{"formula": "Ba3Te2O9", "sg": "P63/mmc", "case": "F on O's site, site 12k at 0.16 0.33 0.09, in the growth that favours it most", "xc": "r2SCAN with HSE06 band edges", "formation energy with Fermi level at valence band top (charge +1) [eV]": -1.39, "formation energy with Fermi level at valence band top (charge 0) [eV]": 1.79, "formation energy with Fermi level at valence band top (charge -1) [eV]": 4.24}